First-principles data

## DyRh3PdPb (space group R3m)
DFT (r2SCAN) results
remark: 4f moments left out
net magnetic moment: 0.00 μB per formula unit

## NiO (space group R$\bar{3}$m, #166)
BLYP results
net magnetic moment: 0.00 μB/formula unit

## Ag$_{2}$CdGeS$_{4}$ (space group Pc, #7)
HSEsol results
net magnetic moment: 0.00 μB per formula unit

## double perovskite Sr$_{2}$ScTaO$_{6}$ (space group P2$_{1}$/c, #14)
hybrid DFT (HSE06) results
magnetic moment: 0.00 μB/formula unit